First-principles data

compound	space group	theory	remark	result
Ag4LaSi2	I4/mmm	HSE06	-	unit cell volume 269.5 Å³; number of atoms in the cell 14
YSeO3F	P2_1/m	CHGNet 0.3.0 (machine-learned potential)	-	cell volume V (12 atoms) 201.7 Å³
ZnPt2Au	P4/mmm	optB88-vdW	-	unit-cell volume 63.56 Å³; number of atoms in the cell 4; volume per atom 15.89 Å³
Ir3Sc4	R-3m	r2SCAN	-	cell volume (hexagonal axes) 390.3 Å³; number of atoms in the cell 21
Sc2SeBr2	R-3m	r2SCAN+rVV10	-	conventional cell volume (hexagonal axes, Z = 3) 360.8 Å³
AgYMg2	F-43m	MS0	-	conventional cell volume (16 atoms) 355.1 Å³
epsilon-iron monosilicide	P2_13	BEEF-vdW	-	unit-cell volume 87.92 Å³; number of atoms in the cell 8; volume per atom 10.99 Å³
ZnAg2Hf2F14	C2/m	HSE06	-	volume of the unit cell (Z = 2) 548.7 Å³
Al3MgGeN5	P2_1	PBEsol	-	conventional cell volume 438.4 Å³; number of atoms in the cell 40
Cd2SeTe	P-4m2	PBEsol	-	volume of the unit cell 124.6 Å³; number of formula units Z 1; volume per atom 31.15 Å³
WAlC2	P63/mmc	r2SCAN	-	volume of the conventional unit cell 78.64 Å³; number of atoms in the cell 8
RuSnSr2O6	I4/m	PBE	-	volume of the conventional unit cell 268.9 Å³; number of atoms in the cell 20
zinc tin antimonide (ZnSnSb2)	Cm	PBEsol	doubtful: it relaxed to a cell whose proportions differ from the given one's by over 8%	unit cell volume (8 atoms) 247.0 Å³
GaLa2MgN	P4/mmm	r2SCAN-L	-	unit cell volume (Z = 1) 112.9 Å³; volume per atom 22.58 Å³
Ni2FeMn3	P4/mmm	PBEsol	-	cell volume 68.50 Å³; number of atoms in the cell 6
Fe3Mn	P-6m2	PBE	-	cell volume V 41.34 Å³; number of atoms in the cell 4
hexagonal nickel(II) telluride	-	PBEsol	-	conventional cell volume 70.78 Å³; number of atoms in the cell 4; volume per atom 17.70 Å³
MnSrAsF	P4/nmm	r2SCAN	-	volume of the unit cell (Z = 2) 155.1 Å³
ZrCo2Si2	I4/mmm	LDA	-	volume of the conventional unit cell 128.2 Å³; number of formula units Z 2; volume per atom 12.82 Å³
W2CoIrNi2Si6	Fmm2	PBEsol	-	unit cell volume 684.8 Å³; number of formula units Z 4
Ni2La3	Fmmm	PBEsol	-	unit-cell volume (Z = 4) 483.4 Å³
Li2Y2CdTe5	P3m1	HSE06	-	cell volume 312.2 Å³; number of atoms in the cell 10
Mg4Sr2Ba2Si3Ge	I4mm	PBEsol	-	cell volume V 634.0 Å³; number of atoms in the cell 24
rock-salt zinc oxide	-	SevenNet-l3i5+D3(BJ) (machine-learned potential)	-	conventional cell volume (Z = 4) 79.67 Å³; volume per atom 9.959 Å³